{"compound": "B2 CoAl", "space_group": "Pm-3m", "system": "at 15 GPa", "method": "MEAM (force field)", "volume [Å³ per atom]": 10.8}